mBEEF run on WSrS4 [#88], on the lattice of CaWS4 finished: calculated minimum vertical band gap = 1.579 eV
hybrid DFT (HSE06) run on cristobalite-type PNO [#24], +2% biaxial strain in the (010) plane finished: calculated minimum vertical band gap = 6.985 eV, E_strain = 5.619 meV/atom, ⟨σ∥⟩ (tension positive) = 3.814 GPa